Simulation summary

| formula | functional | remark | result |
|---|---|---|---|
| tetragonal CuGaS<sub>2</sub>(101)/rhombohedral Ba<sub>3</sub>V<sub>2</sub>O<sub>8</sub>(01-12) heterojunction | r2SCAN+rVV10 with HSE06 band edges | - | valence band lineup (CuGaS<sub>2</sub> measured from Ba<sub>3</sub>V<sub>2</sub>O<sub>8</sub>) 2.65 eV; conduction band lineup (CuGaS<sub>2</sub> measured from Ba<sub>3</sub>V<sub>2</sub>O<sub>8</sub>) -0.509 eV |
| tetragonal GeO<sub>2</sub>(110)/tetragonal AlInAs<sub>2</sub>(100) [zincblende (110)] heterojunction | r2SCAN+rVV10 with HSE06 band edges | - | valence band lineup (GeO<sub>2</sub> measured from AlInAs<sub>2</sub>) -2.68 eV; conduction band lineup (GeO<sub>2</sub> measured from AlInAs<sub>2</sub>) -0.325 eV |
| tetragonal AlInAs<sub>2</sub>(100) [zincblende (110)]/tetragonal Cu<sub>2</sub>CdGeTe<sub>4</sub>(001) heterojunction | r2SCAN+rVV10 with HSE06 band edges | - | valence band lineup (AlInAs<sub>2</sub> measured from Cu<sub>2</sub>CdGeTe<sub>4</sub>) -0.66 eV; conduction band lineup (AlInAs<sub>2</sub> measured from Cu<sub>2</sub>CdGeTe<sub>4</sub>) 0.21 eV |
| tetragonal ZnSnP<sub>2</sub>(110)/orthorhombic Sb<sub>2</sub>Se<sub>3</sub>(100) heterojunction | r2SCAN+rVV10 with HSE06 band edges | - | valence band lineup (ZnSnP<sub>2</sub> measured from Sb<sub>2</sub>Se<sub>3</sub>) 0.245 eV; conduction band lineup (ZnSnP<sub>2</sub> measured from Sb<sub>2</sub>Se<sub>3</sub>) 0.621 eV |
| orthorhombic GeSe(100)/cubic Ca<sub>3</sub>PN(100) heterojunction | r2SCAN+rVV10 with HSE06 band edges | - | valence band lineup (GeSe measured from Ca<sub>3</sub>PN) -0.403 eV; conduction band lineup (GeSe measured from Ca<sub>3</sub>PN) -0.690 eV |
| F-43m InP(100) on P4/nmm SnO(001) | r2SCAN+rVV10 with HSE06 band edges | - | valence band lineup (InP measured from SnO) -0.767 eV; conduction band lineup (InP measured from SnO) 0.373 eV |
| orthorhombic Sc<sub>2</sub>Te<sub>3</sub>(001)/orthorhombic BaTiO<sub>3</sub>(010) heterojunction | r2SCAN+rVV10 with HSE06 band edges | - | valence band lineup (Sc<sub>2</sub>Te<sub>3</sub> measured from BaTiO<sub>3</sub>) 3.09 eV; conduction band lineup (Sc<sub>2</sub>Te<sub>3</sub> measured from BaTiO<sub>3</sub>) -0.09 eV |
| hexagonal YInO<sub>3</sub>(10-10)/hexagonal GdInO<sub>3</sub>(10-10) heterojunction | r2SCAN+rVV10 with HSE06 band edges | 4f levels left out | valence band lineup (YInO<sub>3</sub> measured from GdInO<sub>3</sub>) -0.01 eV; conduction band lineup (YInO<sub>3</sub> measured from GdInO<sub>3</sub>) 0.02 eV |